Simulation summary

Task: estimate the DFT (PBEsol) result for Ge1 O4 Ti1 [P2₁2₁2] (remark: without LO-TO splitting).
Answer: highest zone-center phonon 775 cm-1

Task: estimate the DFT (PBEsol) result for AlB2-type TaB2 [P6/mmm] (+5.4% shear strain between [1-100] and [0001]) (remark: without LO-TO splitting).
Answer: highest zone-center phonon 823 cm-1

Q: What does DFT (r2SCAN) give for CsCl-type MgAg (ε_biax = +1.5% in the (001) plane) (remark: doubtful: the k-mesh, or the interpolation on it, may be too coarse; without LO-TO splitting)?
A: The highest zone-center phonon is 202 cm-1.

Q: What does MACE-MPA-0 (machine-learned potential) give for hexagonal close-packed Lu (ε_biax = +3% in the (0001) plane) (remark: without LO-TO splitting)?
A: The highest zone-center phonon is 66 cm-1.

Task: estimate the PET-OMAD-S (machine-learned potential) result for half-Heusler ScPtSb [F4̄3m] (remark: without LO-TO splitting).
Answer: highest zone-center phonon 226 cm-1

Task: estimate the DFT (PBEsol) result for B2 OsSi (remark: without LO-TO splitting).
Answer: highest zone-center phonon 243 cm-1

Q: What does r2SCAN+rVV10 give for TlC2N3 [Imm2] (remark: without LO-TO splitting)?
A: The highest zone-center phonon is 2245 cm-1.

Task: estimate the DFT (PBEsol) result for α-GeTe [R3m] (ε_biax = -3% in the (0001) plane) (remark: without LO-TO splitting).
Answer: highest zone-center phonon 131 cm-1
As measured, unstrained GeTe (rhombohedral, R3m) has a highest zone-centre phonon of 122 cm⁻¹ (A1 mode, Raman).